Calculated properties

crystal	space group	system	functional	remark	result
Ba2BiFeO5	Cmc21	-	r2SCAN+U	-	electron effective mass 19.00 electron masses
Nb4V2Mo3	P-3m1	-	DFT (r2SCAN)	-	colour CIELAB (L*) 81; colour CIELAB (a*) 0.00; colour CIELAB (b*) 1; colour CIELAB (C*) 1
NaAlI4	Pnma	(100) surface, ending in 2 I over Na, from the bulk band edges	hybrid DFT (HSE06)	-	surface electron affinity 2.4 eV
CrOSe	C2/m	600 K	DFT (r2SCAN)	-	median free path (heat carriers) 44 nm; median speed (heat carriers) 3.0 km/s; median lifetime (heat carriers) 15 ps
hexagonal LiBH4	P63mc	-	r2SCAN shifted to the HSE06 gap	-	refractive index at 589 nm (across c) 1.56; refractive index at 589 nm (along c) 1.53
HfP2S7	Fddd	-	r2SCAN+rVV10	-	energy above hull 0.0 meV/atom; cohesive energy 4.25 eV/atom; density 3.25 g/cm³; formation energy with spin-orbit coupling -0.719 eV/atom
Ca5Sb3F	I4/mcm	-	r2SCAN + SOC	The undoped crystal's own electrons and holes change the coefficient by 10 μV/K or more up to 10¹⁹ per cm³ at 900 K, and the second set's often at heavier doping and lower temperature too. Those values hang on the gap, and on giving electrons and holes the same relaxation time. r2SCAN usually makes a gap too narrow. HSE06 gives these bands a gap of 0.81 eV	undoped Seebeck coefficient (a, 600 K) 202 μV/K; undoped Seebeck coefficient (a, 900 K) 124 μV/K; undoped Seebeck coefficient (c, 600 K) -293 μV/K; undoped Seebeck coefficient (c, 900 K) -245 μV/K
Al2.5B1.5C3	R-3m	random alloy	DFT (r2SCAN)	The cell didn't keep the structure that is given, since its atoms moved up to 1.0 Å from their sites, so its values are those of a distorted form	formation energy 0.1 eV per atom
Ba4Cu2Sc2O9	Fmmm	-	DFT (r2SCAN)	-	elastic constant (C11) 191 GPa; elastic constant (C12) 62.8 GPa; elastic constant (C13) 61.2 GPa; elastic constant (C22) 182 GPa; elastic constant (C23) 52.0 GPa; elastic constant (C33) 206 GPa
gamma-dimagnesium silicate	-	-	G0W0@r2SCAN	-	calculated least direct gap by G0W0 with spin-orbit coupling 8.66 eV; calculated excess of the least direct gap over the band gap by G0W0 with spin-orbit coupling 0.02 eV
WVSSe3	P3m1	-	r2SCAN+rVV10	-	formation energy -0.6 eV per atom
Ac2IF5	Immm	-	DFT (r2SCAN)	-	electrons per atom (filled shells, Ac 6d) 0.9; band centre from the valence band top (filled shells, Ac 6d) -4.08 eV; electrons per atom (filled shells, Ac 5f) 0.4; band centre from the valence band top (filled shells, Ac 5f) -3.62 eV; electrons per atom (filled shells, I 5p) 5.3; band centre from the valence band top (filled shells, I 5p) -0.69 eV
TaMo2N3	R32	-	DFT (PBEsol)	-	elastic constant C33 781.0 GPa; elastic constant C44 164.4 GPa; Poisson's ratio (Hill average) 0.270; longitudinal speed of sound in a polycrystal 7.515 km/s; transverse speed of sound in a polycrystal 4.218 km/s; elastic Debye temperature 645.4 K
Sr8In	I4/mmm	-	DFT (r2SCAN)	-	volume 49 Å³ per atom
Y3NiPd2In3	P-62m	-	DFT (r2SCAN)	-	quadrupole coupling size (In) 59.4 MHz; highest NQR line (In) 9.74 MHz
ScPd5Zn4	P4/mmm	-	DFT (r2SCAN)	-	permittivity at 633 nm (ε1) -7.5; permittivity at 633 nm (ε2) 10
BeSnAsP	Cc	-	DFT (r2SCAN)	-	volume 21 Å³ per atom
ordered Sc0.25Al0.75N	P3m1	(0001) plane strained biaxially by -2%	DFT (r2SCAN)	-	energy relative to the unstrained cell 11.51 meV/atom; mean in-plane stress, positive in tension -8.133 GPa
AgZnInTe3	Cm	substitutional magnesium impurity at the indium site, under the most favorable growth conditions for the defect	r2SCAN+rVV10 with HSE06 band edges	-	formation energy with Fermi level at valence band top (charge 0) 0.55 eV; formation energy with Fermi level at valence band top (charge -1) 0.58 eV
TiCo6Zn5	P2/m	-	DFT (r2SCAN)	-	states at the Fermi level per eV per atom of its element (Ti 3d) 0.60; states at the Fermi level per eV per atom of its element (Co 3d) 0.57; states at the Fermi level per eV per atom of its element (Zn 3d) 0.014
Ta2Nb5V	I4/mmm	-	DFT (r2SCAN)	-	mean Bader charge (Ta) -0.15 e; mean Bader charge (Nb) 0.01 e; mean Bader charge (V) 0.25 e
(20-21)-oriented 211 MAX phase chromium aluminium carbide surface	-	-	DFT (r2SCAN)	-	surface energy 2.0 J/m²
Zn2GeSiP4	I-4	substitutional aluminum impurity at the silicon site, under the most favorable growth conditions for the defect	r2SCAN with HSE06 band edges	-	formation energy with Fermi level in mid gap 0.09 eV
Mg3Pd3In2	Immm	-	DFT (r2SCAN)	-	mean Bader basin volume (Mg) 6.2 Å³; mean Bader basin volume (Pd) 26.6 Å³; mean Bader basin volume (In) 25.2 Å³